DFT results

| Formula | Symmetry | Theory | Magnetization M [μB/atom] |
|---|---|---|---|
| monoclinic Sc4RbS6 | C2/m, #12 | r2SCAN meta-GGA | 0.00 |
| CeWO4Cl | Pc | r²SCAN+D4 | 0.07 |